| Compound | Symmetry | Functional | Wavelength (dip in reflectance) [nm] | Reflectance (dip in reflectance) [%] |
|---|---|---|---|---|
| Nb2NiSe4S2 | C2/m | r²SCAN+rVV10 | 450 | 32 |
| Tm2Au2In | P4/mbm | DFT-r2SCAN | 460 | 45 |
| PdPtAu6 | P4/mmm | DFT-r2SCAN | 520 | 50 |
| Rh2ZrIn | Fm-3m | DFT-r2SCAN | 570 | 36 |
| Ti3Te4Se2 | P3m1 | r²SCAN+rVV10 | 460 | 32 |
| Ti4CuZn3 | P4/mmm | DFT-r2SCAN | 540 | 48 |
| BiO2 | P42/mnm | DFT-r2SCAN | 700 | 5 |
| BaNb3S6 | P63/mcm | DFT-r2SCAN | 420 | 34 |
| Tl2Pb7 | P-31m | DFT-r2SCAN | 640 | 69 |
| Mg4Cu5Zn | P4/mmm | DFT-r2SCAN | 690 | 69 |
| SrZrSb2 | R-3m | r²SCAN+rVV10 | 540 | 29 |
| Y8P3NS3 | R-3m | DFT-r2SCAN | 540 | 16 |
| Sc4Pt3Ge | R-3m | DFT-r2SCAN | 440 | 33 |
| Li3PmBi2 | P-3m1 | DFT-r2SCAN | 530 | 39 |
| BaCuSb | P-6m2 | r²SCAN+rVV10 | 430 | 33 |
| Ba3Al5 | P63/mmc | DFT-r2SCAN | 520 | 50 |